First-principles data

Co2Pd3Pt3 [Fmmm] was studied in LDA (remark: not the ground state), where its total spin moment equals 0.00 μB per formula unit. Within r2SCAN, CsNi3Sn5 [R-3m, rhombohedral] is found to have a net magnetic moment of 0.00 μB per formula unit. SbVSe4 [P-6m2, hexagonal] was studied in LDA (remark: another spin order may be lower), where its total spin moment equals 0.81 μB per formula unit. orthorhombic La2TiO5 was studied in HSE06, where its magnetic moment equals 0.00 μB/formula unit.